NaAg$_3$Br$_4$ [#121] / HSE06 / calculated E$_g$ (direct) 2.96 eV / calculated band gap including spin-orbit coupling 2.91 eV
tin(IV) oxide [#136], V$_{Sn}$-mediated Ti$_{Sn}$ diffusion, rutile, net charge -4 / r2SCAN / E$_m$ along [0 0 1] 3.20 eV / energy of the highest saddle point for an impurity jump 2.43 eV / 3D migration energy E$_m$ (upper bound) 3.64 eV
La6Ru2Pd [C2/m] / r2SCAN / real part of the relative permittivity at 633 nm 4.5 / ε″(633 nm) 19
CaTi2TeO8 [C2/m] / r2SCAN / energy above the hull (EAH) 92 meV atom⁻¹ / cohesion energy 5.61 eV atom⁻¹ / ρ$_{calc}$ 4.47 g/cc / formation energy E$_f$ calculated with spin–orbit coupling (SOC) -2.566 eV atom⁻¹
Y$_2$S$_2$Te [#164] / r²SCAN-L / electron effective mass m* 0.65 m₀
CuBSe2 [Pna21], B on Se's site, site 4a at 0.11 0.14 0.61 / r²SCAN with HSE06 band edges (remark: further charges may be stable) / transition level ε(+/-) measured from the VBM 0.27 eV / transition level ε(+/-) measured down from the CBM 2.34 eV / transition level ε(-/3-) measured from the VBM 1.79 eV / transition level ε(-/3-) measured down from the CBM 0.82 eV
Ba3La4O9 [R3], (01-12) surface / r2SCAN (remark: perhaps lowered by a distortion) / specific surface energy 0.72 J/m^2
amorphous Al78Sr22 oxide / r²SCAN+rVV10 (remark: a learned potential made the glass) / volumetric mass density 3.407 g/cc / Young's modulus 105.081 GPa / average coordination number of the cations 4.870 / average bond distance 2.045 angstrom / formation energy relative to the pure elements -3.253 eV atom⁻¹
CuOsBr$_6$ [#12] / r²SCAN+U+rVV10 / EFG V$_{zz}$ (Cu) -8.23 ×10²¹ V/m² / Cu-site field-gradient asymmetry parameter 0.13 / Cu quadrupolar coupling magnitude 43.8 MHz / highest nuclear quadrupole resonance frequency of copper 21.9 MHz
CaSc$_2$TiO$_6$ [#146], Al substitutional on Ti / r²SCAN with HSE06 band edges (remark: further charges may be stable) / number of unpaired electrons in the +1 charge state 0.00 / number of unpaired electrons in the 0 charge state 1 / number of unpaired electrons in the -1 charge state 0.00
BaPt$_2$Cu$_3$ [#191] / r2SCAN / mean Bader effective charge Q$_B$ of Ba 1.27 e / mean Bader effective charge Q$_B$ of Pt -0.79 e / mean Bader effective charge Q$_B$ of Cu 0.11 e
cubic NbIrSr2O6 [Fm-3m] / r2SCAN / electron effective mass m* 0.42 m₀
LaCuAs$_2$ [#166], lattice fixed to that of LaIrAs$_2$ / PBEsol / DOS within ~0.2 eV of E$_F$ 0.900 states/eV per atom / ⟨v$_F$⟩ 4.547 10⁵ m/s / intraband plasma frequency ω$_p$ (isotropic average) 5.504 eV / in-plane Drude plasma frequency 5.830 eV / ħω_p,c 4.786 eV / direction-averaged resistivity scaling figure of merit (ρ$_{0λ}$) 8.725 10⁻¹⁶ Ω m²
LuThSi$_2$ [#15], (001) surface plane / r2SCAN (remark: on (001), next to Lu and Th, at a higher saddle than the lowest, with the bond at 1.31 Å) / N$_2$ dissociation TS energy (r2SCAN) -0.11 eV
Co$_4$NiCu [#156] / SCAN / DOS within ~0.2 eV of E$_F$ 0.725 states/eV per atom / degree of spin polarisation around E$_F$ -62.64 % / largest on-site spin moment 1.885 μ_B
Ga$_4$P$_3$N [#221] / PET-OMat-S (machine-learned potential) / formation energy 0.21 eV atom⁻¹
TlMnGaF$_6$ [#149] / r²SCAN+SOC / spin magnetization 0.39 T
TiNiAu$_2$ [#59] / r2SCAN / g(E$_F$) 0.48 per eV per atom
Sr2Pt4AlGe3 [P-4m2], neutral Ge vacancy (5-fold site), 30-atom cell / HSE06 / DOS within ~0.4 eV of E$_F$ 0.391 states/eV per atom
ScHfNi$_4$Si$_2$ [#38] / PBEsol / formation energy -0.79 eV atom⁻¹
Nb$_4$N$_5$/BAs (110) Schottky contact / r²SCAN with HSE06 band edges (remark: this method failed its lab check) / electron injection barrier 1.46 eV / hole injection barrier 0.30 eV
SrMg2VF8 [Cmmm] / r²SCAN+SOC / spin magnetization 0.22 T
PaO$_2$Cl [#63] / r²SCAN+rVV10 / average QTAIM atomic volume of Pa 16.2 Å³ / average QTAIM atomic volume of O 15.1 Å³ / average QTAIM atomic volume of Cl 31.7 Å³
Zn3Hg5Se4Te4 [Cm] / HSE06 / calculated bandgap 0.18 eV
TiPt$_2$ [#71] / r2SCAN / ρ$_{calc}$ 15.90 g/cc / cohesion energy 6.29 eV atom⁻¹ / total DOS at the Fermi energy 0.568 per eV per atom
CaScH$_5$ [#15] / r2SCAN / shortest Sc–H bond length 1.99 angstrom / shortest Ca–H bond length 2.31 angstrom
Mn$_2$RhS$_6$ [#12] / r²SCAN+rVV10 / resistivity–mean free path product along the worst axis 104 ×10⁻¹⁶ Ω m² / current spin polarisation P 63 %
InSn$_4$Bi [#12] / r2SCAN / elastic stiffness constant C$_{11}$ 51.8 GPa / elastic stiffness constant C$_{12}$ 41.1 GPa / elastic stiffness constant C$_{13}$ 27.5 GPa / elastic stiffness constant C$_{22}$ 64.7 GPa / elastic stiffness constant C$_{23}$ 34.3 GPa / elastic stiffness constant C$_{33}$ 36.9 GPa
zinc antimonate [#136], O-site vacancy, 4f position, fractional coordinates 0.31, 0.31, 0, optimal growth conditions for forming this defect / r²SCAN with HSE06 band edges / energy of formation for net charge +2 with the electron chemical potential at the VBM -2.61 eV
Zn$_2$AlCr$_3$Se$_8$ [#166], calculated at 600 K / r2SCAN / frequency below which phonons contribute 50% of κ$_L$ 50 cm^-1 / frequency below which phonons contribute 90% of κ$_L$ 118 cm^-1
antifluorite magnesium methanide, biaxial ε$_∥$ = +2.25%, (110) plane / r²SCAN+D4 / min. optical phonon freq. at Γ (imag. as negative) 353.9 cm^-1 / average ε$_∞$ 8.000 / direction-averaged n(0) 2.828
K2HgGeSe4 [I-42m] / r²SCAN+rVV10 / K$_0$ 27 GPa